Li(110) on La2SiO5(−101) (X1 oxyorthosilicate structure) / r2SCAN+rVV10 (remark: this method failed its lab check) / work of separation: 0.88 J/m² / work of adhesion (at most twice the metal's surface energy): 0.88 J/m² / contact angle: 53 degrees
Pbcm CaNb2O4(100) on Pm-3m BaZrO3(100) / r2SCAN+rVV10 / work of separation: 0.957 J/m² / shortest distance across: 2.15 Å / interface dipole: 1.19 eV
R-3m CaCN2(01-12) on Fm-3m Rb2O(100) / r2SCAN+rVV10 / work of separation: 0.228 J/m² / shortest distance across: 3.07 Å / interface dipole: 0.228 eV
Pb2O3(100) [P2_1/c] on YScO3(001) [Pnma] / r2SCAN+rVV10 / work of separation: 1.11 J/m² / shortest distance across: 2.21 Å / interface dipole: -0.0899 eV